Computed values

Co5Fe2 (Immm, No. 71) / MACE-MPA-0 (machine-learned potential) / volume per atom: 11.3 Å3/atom
MnS2 (R-3m) / rVV10 / lowest q = 0 optical phonon frequency ν_opt (minus sign if imaginary): 239.3 1/cm